Computed values

compound; symmetry; functional; result
orthorhombic LaYPdGa; Amm2, No. 38; r2SCAN meta-GGA; "stiffness coefficient c11 99.4 GPa; stiffness coefficient c12 51.0 GPa; stiffness coefficient c13 50.2 GPa; stiffness coefficient c22 84.4 GPa; stiffness coefficient c23 62.1 GPa; stiffness coefficient c33 113 GPa"
film of cubic YPt3(110) on rhombohedral BiFeO3(11-20); -; r2SCAN+rVV10; closest atomic contact across the interface 2.11 angstrom